crystal; symmetry; functional; remark; result
Zr3Se4; Cmmm; r²SCAN+rVV10; -; magnetic moment per formula unit 0.00 μB
ZrCoC (zirconium cobalt carbide); P6̄2m, No. 189; DFT (PBEsol); other calculations of this phase find no net moment; magnetic moment 0.62 μB/formula unit
SrV2O5; Pmmn; HISS; -; net magnetic moment 0.00 μB per formula unit
BaZnSi (barium zinc silicide); I4₁md, No. 109; DFT (r2SCAN); -; magnetic moment 0.00 μB/formula unit
TaBeB₄ (tantalum beryllium boride); P6/mmm, No. 191; DFT (PBE); -; magnetic moment per formula unit 0.00 μB
strontium dioxide; Cmmm, No. 65; DFT (r2SCAN); -; total spin moment 0.00 μB/formula unit
Nb₃Fe₃Si₂ (niobium iron silicide); R3̄m, No. 166; DFT (r2SCAN); -; magnetic moment per formula unit 0.00 μB
intermetallic Cr₂Pd₄AgAu; I4/mmm, No. 139; optB88-vdW; another spin order may be lower; net magnetic moment 7.18 μB per formula unit
scandium sesquitelluride; Fddd, No. 70; DFT (r2SCAN); -; total spin moment 0.00 μB per formula unit
Y₂Hf₂N₃ (yttrium hafnium nitride); C2/m, No. 12; DFT (r2SCAN); -; net moment 0.00 μB/formula unit
Y4Rh3Pt9; Pm-3m; DFT (r2SCAN); the magnetic order is undecided; net magnetic moment 0.00 μB per formula unit
SrPtC3; P6/mmm; DFT (r2SCAN); -; total magnetic moment 0.00 μB/formula unit